* chalcopyrite CuGaS2, missing sulfur atom: r2SCAN with HSE06 band edges number of unpaired electrons per defect of charge 0 0.00, number of unpaired electrons per defect of charge -1 1, number of unpaired electrons per defect of charge -2 0.00
* (101) Ta2Nb6O surface (#139): r2SCAN work function Φ 4.44 eV
* Co2FeAl(100) (Fm-3m)/AlSb(100) (F-43m): r2SCAN+rVV10 with HSE06 band edges (remark: this method failed a lab check: a barrier's change between two metals on one substrate) n-type SBH 1.05 eV, p-type SBH 0.508 eV
* Cu3N (Pm-3m), (110) surface, ending in 2 Cu over CuN: r2SCAN work function Φ 4.45 eV [measured: Cu3N (Pm-3m): work function 5.06 eV]
* Li4Fe3TeO12 (#3): HSE06 size of the largest magnetic moment inside any iron atomic sphere 3.27 Bohr magnetons, size of the largest magnetic moment inside any oxygen atomic sphere 0.12 Bohr magnetons
* Lu2VAsO8 (#119): HSE06+BSE (remark: doubtful) lowest direct exciton binding energy 1.674 eV, E_opt (first bright exciton) 3.910 eV, refractive index at λ = 589 nm from the Bethe–Salpeter equation 2.042
* amorphous Si56Ca32Al12 oxide: r2SCAN+rVV10 (remark: a learned potential made the glass) density 2.66 g/cc
* ZrTiMo (Imma): r2SCAN volume-specific absorption cross-section σ_abs/V of a small sphere in H₂O (400–700 nm) 10 μm²/μm³, volume-specific absorption cross-section σ_abs/V of a small sphere in H₂O (700–1350 nm) 4.0 μm²/μm³
* MgHfO3 (#148): r2SCAN density 7.27 g/cc, signed distance to the hull of all other phases (positive above) 56 meV per atom, cohesion energy 6.73 eV/atom
* Ag2VO2(AsO4) (#2): r2SCAN ΔE_f -1.42 eV/atom
* HoFeO3 (Pnma), (100) surface, ending in 2 O over Ho, from the bulk band edges: HSE06 (remark: 4f levels left out) surface ionization energy 6.91 eV
* V2CrIrN (#123): r2SCAN vanadium 3d density of states at the Fermi energy per eV per vanadium atom 0.90, chromium 3d density of states at the Fermi energy per eV per chromium atom 0.60, iridium 5d density of states at the Fermi energy per eV per iridium atom 0.43, nitrogen 2p density of states at the Fermi energy per eV per nitrogen atom 0.066
* ordered LaIn0.5Ga0.5CO (#156): SevenNet-0+D3(BJ) (machine-learned potential) elastic constant C44 35.99 GPa, Poisson's ratio (Voigt–Reuss–Hill average) 0.354, longitudinal acoustic velocity (polycrystalline average) 5.078 km s⁻¹, v_t (polycrystal) 2.416 km s⁻¹, Debye temperature Θ_D from the average sound velocity 319.4 K
* ordered Cd0.125Zn0.875S0.75Se0.25 (#1), phosphorus-on-selenium substitution (next to 4 Zn), 1 in 4: LDA (remark: doubtful: it includes the strain energy of another functional's geometry) substitution energy E_sub 1.85 eV
* Ag(110) (Fm-3m) on top of LaCuOS(102) (P4/nmm): r2SCAN+rVV10 minimum atom–atom distance between film and substrate 2.33 angstrom, interface dipole potential 0.789 eV
* NbPtAu (#63): r2SCAN product of resistivity and electron mean free path along the least favourable axis 30.8 ×10⁻¹⁶ Ω m²
* Rb2NaMnO4 (#11): r2SCAN+U Mn atomic magnetic moment μ(Mn) 1.54 Bohr magnetons
* YPd7Si2 (I4/mmm), (100) surface, 4.0 Å film: HSE12 work function Φ 4.19 eV
* Tl2O (R-3m), Hg substituting for Tl (site 2 of 2), 1 in 16: HSE06 calculated widest gap in the density of states around E_F 0.632 eV, calculated electronic gap between occupied and empty levels 0.000 eV
* ErP5O14 (#62): r2SCAN (remark: 4f levels left out) E_hull 0.0 meV per atom, density 3.68 g/cc
* Mo3WTe8 (Imm2), +0.75% biaxial strain in the (010) plane: r2SCAN+rVV10 longest Te–X distance (X = first-shell neighbor) 2.732 angstrom, strain component in the direction normal to (010) -0.399 %
* Ba(N3)2 (#11), oxygen-on-nitrogen substitution, site 2e at 0.78 0.25 0.58: r2SCAN with HSE06 band edges (remark: further charges may be stable) number of unpaired electrons per defect of charge +1 0.00, number of unpaired electrons per defect of charge 0 1, number of unpaired electrons per defect of charge -1 0.00
* La3IrNSe (#11): r2SCAN+rVV10 R at λ = 450 nm 36 %, R at λ = 550 nm 30 %, R at λ = 633 nm 30 %, R at λ = 650 nm 30 %
* YN(100) (Fm-3m) on top of Ge(111) (Fd-3m), coincidence cell 2: r2SCAN+rVV10 ideal work of separation 1.25 J m-2, minimum atom–atom distance between film and substrate 1.97 angstrom